Compound; Symmetry; Method; Optical dielectric constant (real part, 633 nm); Imaginary permittivity ε″ at 633 nm
SrAuZn; C2/m; r²SCAN; -3.1; 15
Ag3Mn4ZrO12; Im-3; r²SCAN+U; 7.8; 5.9
SrLa4Se5; C2/m; r²SCAN+rVV10; 0.32; 2.5
Tl2Ni2O5; P4/mmm; r²SCAN+U; 1.7; 4.9
CaIn3Sn; Cmcm; r²SCAN; -11; 29
LaPtSnH2; P6_3/mmc; r²SCAN; 6.0; 8.7
Y4RuIn; F-43m; r²SCAN; 4.4; 18
ScPtCu; Cmcm; r²SCAN; 5.9; 15
BaCu4As2; Cmmm; r²SCAN; 6.0; 11
YPt5Ge; P4/mmm; r²SCAN; 10; 32
Zr3TiO; Pm-3m; r²SCAN; -0.67; 30
SrRh3; R-3m; r²SCAN; -13; 26
Fe2CoGa; F-43m; r²SCAN; -3.0; 23
Mg2NiSn2; C2/m; r²SCAN; 3.8; 20
BaPdBi; P6_3/mmc; r²SCAN+rVV10; -0.66; 12
Sr2AgO2F2; I4/mmm; r²SCAN; 0.44; 0.28